First-principles data

alpha-Mg₃Sb₂, hole carriers | r2SCAN+SOC (remark: The undoped crystal's own electrons and holes change the coefficient by 10 μV/K or more up to 10¹⁸ per cm³ at 600 K and up to 10¹⁹ at 900 K, and the second set's often at heavier doping and lower temperature too. Those values, of which some even have their sign reversed, hang on the gap, and on giving electrons and holes the same relaxation time. r2SCAN usually makes a gap too narrow. HSE06 gives these bands a gap of 0.48 eV) | thermopower S with 1e+18 carriers/cm³ at 900 K -112 uV/K | thermopower S with 1e+19 carriers/cm³ at 900 K 193 uV/K | thermopower S with 1e+20 carriers/cm³ at 900 K 167 uV/K | thermopower S with 1e+21 carriers/cm³ at 900 K 81 uV/K
C₁₉H₃₀I₂N₅Rh [#1] | r2SCAN+rVV10 shifted to the HSE06 gap | 589 nm refractive index along an indicatrix axis inclined at 26° to b 1.80 | refractive index at 43° from [001] at a wavelength of 589 nm 1.81 | n (λ = 589 nm, E at 39° to a) 1.87
D022 NbAl₃, free carriers (electrons) | r2SCAN+SOC (remark: The undoped crystal's own electrons and holes change the coefficient by 10 μV/K or more up to 10²⁰ per cm³ at 300 K, up to 10²⁰ at 600 K and up to 10²¹ at 900 K, and the second set's often at heavier doping and lower temperature too. Those values, of which some even have their sign reversed, hang on the overlap, and on giving electrons and holes the same relaxation time. HSE06 gives these bands no gap) | maximum PF/τ at 300 K 1.1 ×10¹⁰ W/(m K² s) | maximum PF/τ at 600 K 3.3 ×10¹⁰ W/(m K² s) | maximum PF/τ at 900 K 5.8 ×10¹⁰ W/(m K² s)
NbWSeS₃ [#6] | r2SCAN+rVV10 | Re(ε) at 633 nm 12 | imaginary part of the dielectric constant at a wavelength of 633 nm 0.89
Ba₂MgPd₂Al [#72] | r2SCAN+rVV10 | average Bader charge of Ba 1.02 e | average Bader charge of Mg 1.44 e | average Bader charge of Pd -2.42 e | average Bader charge of Al 1.37 e
Rb₃Mg₂US₆ [#12] | r2SCAN+rVV10 | magnetic moment per atom 0.1 μ_B/atom
P4/mmm TiAl(101) on Fm-3m SrPo(100) | r2SCAN+rVV10 with HSE06 band edges (remark: this method failed a lab check: a barrier's change between two metals on one substrate) | n-type Schottky barrier 0.68 eV
YMn2Cu [R3m], on the lattice of YMn2Zn | DFT (PBEsol) (remark: doubtful) | D(E) averaged from about 0.2 eV below to about 0.2 eV above E_F 0.693 states/eV per atom | mean Fermi velocity ⟨v_F⟩ 1.832 10⁵ m/s | spin polarization near the Fermi level -11.50 % | maximum local spin moment 1.485 μ_B
weissbergite (TlSbS₂) [#2], 121Sb Mössbauer parameters | r2SCAN+rVV10 | ⟨δ⟩ relative to InSb -4.26 mm/s
La3MgO [Pm-3m], (110) surface, ending in 2 La over LaMgO and, on the other side, ending in LaMgO over 2 La | r2SCAN+rVV10 | mean specific surface energy 1.18 J/m² | average isotropic surface stress (positive = tensile) 0.9 N/m
R-3c Al2O3(0001) on P63/mmc MoTe2(0001) | r2SCAN+rVV10 | W_sep 0.468 J/m² | smallest cross-interface atomic separation 2.94 angstrom | interface dipole Δ 0.278 eV
LaPt₂Si [#166] | PET-OMAD-S (machine-learned potential) | E_form -1.0 eV/atom
Ca₄Au₅Sn₃ [#8] | r2SCAN meta-GGA | N_3d(E_F) of Ca in states/(eV·Ca atom) 0.33 | N_5d(E_F) of Au in states/(eV·Au atom) 0.054 | N_5s(E_F) of Sn in states/(eV·Sn atom) 0.026 | N_5p(E_F) of Sn in states/(eV·Sn atom) 0.40
NaRhBi [#139] | r2SCAN+rVV10 | mass density 8.31 g cm⁻³ | E_compound − E_competing phases 86 meV per atom | cohesive energy per atom 3.39 eV/atom | electronic density of states at the Fermi level N(E_F) 0.30 per eV per atom
Rh2O3(II)-type Ga₂O₃ | r2SCAN shifted to the HSE06 gap | refractive index n along [100] at λ = 589 nm 1.99 | refractive index along the b axis at 589 nm 2.00 | refractive index at 589 nm for light polarized along c 2.00 [measured: Ga2O3 (C2/m): refractive index 1.88 (single crystal, at 980 nm, higher of two values); Ga2O3 (β, C2/m): refractive index 1.9 (approximate, near infrared)]
Y₃BiO₆ [#36] | r2SCAN meta-GGA | n (E ∥ a) 2.114 | refractive index for polarisation parallel to the b-axis 2.184 | refractive index for light polarized along the c axis 2.244
OsIn₂Ga [#136], (101)-oriented surface | r2SCAN+rVV10 (remark: may be polar) | surface energy 1.5 J/m²
SrHfO₃ [#74] | r2SCAN meta-GGA | CBM effective mass 0.61 m_e
MgInAlSe₄ [#82], V_Se⁰, Se-rich | r2SCAN+rVV10 | defect formation enthalpy ΔH_f 2.9 eV
LiVO₂(TeO₃) [#19], v_V | r2SCAN with HSE06 band edges | emission FWHM at 300 K for electron capture in charge state -2 0.72 eV
Ti₃Ni₄Zn [#166] | r2SCAN meta-GGA | resistivity temperature coefficient α at 300 K 0.35 % per K | specific electrical resistance at 77 K 20 μΩ cm | ρ_wire (8 nm, 300 K, best of three axes) 110 μΩ cm | current-weighted electron mean free path at 300 K 1.4 nm | Drude relaxation time at 300 K 4.6 fs | κ_e (Wiedemann–Franz, 300 K) 7.2 W m⁻¹ K⁻¹
HgBeS₂ [#122], La_Hg, in the growth that favours it most | r2SCAN with HSE06 band edges (remark: further charges may be stable) | midgap formation energy 1.45 eV
CaTi2O4 [Cmcm], +4.5% shear strain between [100] and [001] | PBEsol+DMFT | max. long-lived d moment (PM state) 0.223 μ_B | highest instantaneous on-site magnetic moment of the d electrons 1.335 μ_B | mass enhancement m*/m 1.447
barium metasilicate (001) with an InGaO₃(0001) overlayer | r2SCAN+rVV10 | W_sep 1.18 J/m² | smallest cross-interface atomic separation 1.89 angstrom | interface dipole Δ 1.30 eV